Calculated properties

When B2 MnNi (Pm-3m) is calculated with DFT (PBEsol), the volume of the conventional unit cell (Z = 1) is 23.75 Å³.

We ran r2SCAN+rVV10 on monoclinic Ga3AsSe3 (Cm, no. 8) and found that its unit cell volume (Z = 2) is 337.3 Å³.

We ran r2SCAN meta-GGA on Pb2Ru2O7 (Fd-3m) and found that its cell volume (88 atoms) is 1104 Å³.

We ran HSE06 hybrid DFT on monoclinic Ag2HgSnSe3Te (Cm, no. 8) and found that its unit cell volume is 475.0 Å³ and its number of formula units Z is 2.

When Sb2TeS2 (R3m) is calculated with r2SCAN+rVV10, the unit cell volume (hexagonal axes, Z = 3) is 403.1 Å³.

When tetragonal SrHfPt2 (P4/mmm, no. 123) is calculated with DFT (PBEsol), the cell volume V is 83.90 Å³ and the number of atoms in the cell is 4.

When tetragonal Rb2ClBr (P4/mmm, no. 123) is calculated with TPSS, the cell volume V is 165.0 Å³ and the number of atoms in the cell is 4.

When tetragonal YNi2InO7 (P4122, no. 91) is calculated with r2SCAN+U, the unit cell volume (Z = 4) is 457.6 Å³ and the volume per atom is 10.40 Å³.

When HfO2 (Pca21) is calculated with DFT (PBEsol), the cell volume is 132.2 Å³ and the number of formula units Z is 4.

We ran PET-OMat-S (machine-learned potential) on orthorhombic Pb6W2O10Br3Cl (Amm2, no. 38) and found that its cell volume is 886.3 Å³, its number of formula units Z is 2 and its volume per atom is 20.14 Å³.

When TaNb3P3N (Pm) is calculated with PET-OMat-S (machine-learned potential), the unit-cell volume (Z = 1) is 119.2 Å³.

When MnCrIr6 (P-6m2) is calculated with HSE06 hybrid DFT (remark: doubtful), the conventional cell volume is 111.4 Å³, the number of atoms in the cell is 8 and the volume per atom is 13.92 Å³.

We ran DFT (PBEsol) on Hg2P3 (C2/m) and found that its volume of the unit cell is 455.0 Å³, its number of atoms in the cell is 20 and its volume per atom is 22.75 Å³.

We ran r2SCAN meta-GGA on tetragonal Ta2Mo (P4/mmm, no. 123) and found that its cell volume is 102.6 Å³ and its number of atoms in the cell is 6.

When trigonal Sr2SbCl (P3m1, no. 156) is calculated with DFT (PBEsol), the unit cell volume is 154.1 Å³, the number of formula units Z is 1 and the volume per atom is 38.53 Å³.

We ran r2SCAN meta-GGA on trigonal Cd5ZnTe6 (P31m, no. 157) and found that its volume of the unit cell (Z = 1) is 408.8 Å³.